DFT results

- KLi4TlBi2 in P4/mmm: r²SCAN energy of formation -0.49 eV per atom
- Bi2Hg3S2Cl8 in C2/m: B3LYP energy of formation -0.74 eV per atom
- tetragonal CaSnGeCl6 in P42nm: r²SCAN+rVV10 energy of formation -1.59 eV per atom
- TaNbWC2 in P2/m: GGA-PBEsol energy of formation -0.47 eV per atom
- BaZnSiO4 in P63: r²SCAN energy of formation -2.79 eV per atom
- tetragonal CaWMnP2 in I-4m2: HSE (remark: doubtful: it includes the strain energy of another functional's geometry) energy of formation -0.49 eV per atom
- hexagonal Nb2Mn3Ni in P63/mmc: r²SCAN energy of formation -0.09 eV per atom
- tetragonal Zr3Mo in P4/mmm: r²SCAN energy of formation 0.05 eV per atom
- La3AuCu2 in P4/mmm: GGA-PBEsol energy of formation -0.30 eV per atom
- CeMoO4Cl in Pc: GGA-PBE energy of formation -2.47 eV per atom
- cubic In3GaBi4 in P-43m: r²SCAN+rVV10 energy of formation 0.05 eV per atom
- hexagonal La2O3 in P-3m1: PBE0 energy of formation -3.55 eV per atom [lab value: formation enthalpy = -1794 kJ/mol (A-type)]
- BaSrBiAsO6 in R3: GGA-PBEsol energy of formation -2.02 eV per atom
- trigonal Ac2O3 (actinium oxide) in P-3m1: r²SCAN energy of formation -3.60 eV per atom
- Cu2CdSnSeTe3 in P1: r²SCAN energy of formation -0.31 eV per atom
- Pt2PdSi in Pnma: r²SCAN energy of formation -0.57 eV per atom
- tetragonal Nd2NiO4 in I4/mmm: r²SCAN+U energy of formation -2.95 eV per atom
- orthorhombic Mg2CdHgS2Se2 in Pmm2: PET-OMAD-S (machine-learned potential) energy of formation -0.85 eV per atom
- rhombohedral Ca2Y6SbSe7 in R-3m: r²SCAN energy of formation -2.01 eV per atom
- tetragonal Sr4Mg3Ag in P4/mmm: vdW-DF3-opt2 (remark: doubtful: it includes the strain energy of another functional's geometry) energy of formation -0.14 eV per atom
- trigonal Zn2MnSnO6 in P-31c: r²SCAN+U+rVV10 energy of formation -1.71 eV per atom
- orthorhombic Cr4AlB4 in Immm: GGA-PBEsol energy of formation -0.55 eV per atom
- argyrodite Li6O(PO4)Cl: r²SCAN energy of formation -2.36 eV per atom
- La2NiPt3Al4 in P-4m2: r²SCAN energy of formation -1.04 eV per atom